Within HSE06, Nb$_4$VO$_{12}$ (P1, triclinic) is found to have a clamped-ion dielectric permittivity ε(∞) of 4.96, a RI of 2.23, a double refraction of 0.075, a reflectivity below the band gap of 0.145 and an α$_{el}$ of 29.2 Å³ per formula unit.
Within PBEsol, FeGa$_2$Si (P6$_3$/mmc, hexagonal) ((0001) plane strained biaxially by -1.2%) is found to have a lowest zone-center optical phonon frequency (negative if imaginary) of 100.3 cm-1.
Within r2SCAN, inverse Heusler Mn$_2$NiGa (F$\bar{4}$3m, cubic) is found to have a net magnetization of 0.10 μB/atom.
MnSb$_2$F$_8$ (C2/m, monoclinic) was studied in r²SCAN+U+rVV10, where its hull distance equals 12 meV atom⁻¹, its density equals 4.65 g/cm^3 and its formation energy with SOC equals -2.592 eV atom⁻¹.
Within r²SCAN+rVV10, Tl$_3$HoEr$_2$Te$_6$ (C2/m, monoclinic) (remark: 4f levels left out) is found to have a hull distance of 0.0 meV atom⁻¹, a density of 7.75 g/cm^3 and a formation energy with SOC of -1.183 eV atom⁻¹.
Within r²SCAN+rVV10 shifted to the HSE06 gap, Ca$_2$MgI$_6$ (P$\bar{3}$1m, trigonal) is found to have a n(E ⊥ c) at 589 nm of 2.05 and a refractive index for 589 nm light polarised parallel to the c-axis of 2.01.
Na$_5$Pr$_4$Ge$_4$O$_{16}$F (I$\bar{4}$, tetragonal) was studied in r2SCAN, where its ordinary index of refraction n$_o$ (E ⊥ c) equals 1.777 and its refractive index for polarisation parallel to the c-axis equals 1.803.
Within r²SCAN, against HSE06's band edges, copper replacing magnesium (CuMg) in MgZnO$_2$ (P3m1, trigonal) is found to have a donor depth below E$_c$ of 2.55 eV, an energy of the defect's acceptor level (E$_{VBM}$ = 0) of 3.00 eV and an ionization energy of the deepest defect level, measured from the nearer band edge of 0.99 eV.
CO$_2$ (R$\bar{3}$c, rhombohedral) was studied in HSE06, where its calculated minimum direct band gap equals 8.61 eV and its calculated band gap in the presence of spin-orbit coupling equals 8.50 eV.
Within r²SCAN+U+rVV10, Na$_2$InVCl$_6$ (P1, triclinic) is found to have a magnetisation μ$_{0M}$ of 0.092 T.
Within r2SCAN, gallium replacing zinc (GaZn) in La$_2$FeZnC (P4/mmm, tetragonal) (25% Ga-doped) is found to have an a of 5.388 Å, a unit-cell edge length c of 3.705 Å and a relative change in volume per atom of 2.916 %.
Within HSE06, TiSnO4 (I41md) is found to have a calculated minimum direct band gap of 3.44 eV, a calculated band gap in the presence of spin-orbit coupling of 3.44 eV and a calculated min. direct gap (incl. SOC) of 3.44 eV.
Within r2SCAN, the 193Ir Mössbauer spectrum of Ti$_6$IrGa$_5$ (Immm, orthorhombic) is found to have a δ(Ir) relative to metallic Ir of 1.26 mm/s.
cubic diamond (C) (uniaxial [110] strain of -1.5%, laterally clamped) was studied in HSE06, where its calculated smallest direct gap equals 6.722 eV. Experimentally, unstrained C (diamond, Fd-3m) has a smallest direct gap of 7.3 eV (298 K).
HfTa$_2$Ge$_2$ (P4/mbm, tetragonal) was studied in PBEsol, where its mean atomic volume equals 16.8 Å³ per atom.
Sr$_4$Ag$_3$Au (Pmm2, orthorhombic) was studied in r2SCAN, where its Ag–Ag nearest-neighbor distance equals 2.88 Å, its shortest Ag–Au distance equals 2.92 Å, its shortest Sr–Ag distance equals 3.31 Å and its shortest Sr–Au distance equals 3.31 Å.